- beta-cristobalite silicon dioxide [No. 122]: HSE06@PBE calculated band gap 7.72 eV; vs experiment: SiO2 (phase not stated): band gap 9.0 eV (300 K)
- alpha-boron suboxide: PBEsol minimum optical phonon frequency ω<sub>min</sub> at the Γ point (imaginary modes negative) 370.7 cm⁻¹, mean phonon thermal conductivity κ<sub>ph</sub> at a temperature of 300 K 241.7 W/(m·K), κ<sub>L</sub> perpendicular to c at 300 K 267.0 W/(m·K), lattice thermal conductivity κ<sub>L</sub> along c at 300 K 191.0 W/(m·K), Tr(κ<sub>L</sub>)/3 at 300 K with zero isotopic mass variance 277.3 W/(m·K)
- Ba3P4 [Fdd2]: r2SCAN+rVV10 magnetic moment per atom 0.00 Bohr magnetons per atom
- rhombohedral SnMn<sub>2</sub>NiO<sub>6</sub> [No. 146], -1.5% biaxial strain in the (0001) plane: MACE-MPA-0 (machine-learned potential) strain energy E<sub>s</sub> 5.228 meV atom⁻¹, mean in-plane normal stress in the tension-positive convention -5.128 GPa
- TiNbO4 [P-4m2]: PBE enthalpy of formation -2.67 eV/atom
- tetragonal AuPt [No. 123]: PBEsol θ<sub>D</sub> from the mean sound velocity 184.8 K
- Cs4RbBr5 [R-3m]: HSEsol magnetic moment per atom 0.00 Bohr magnetons per atom
- hexagonal Bi<sub>2</sub>ZrAc<sub>3</sub>Sb<sub>3</sub> [No. 193]: r2SCAN+rVV10 largest principal value of ω<sub>p</sub> 4.80 eV, ratio of the largest to the intermediate principal plasma frequency 3.1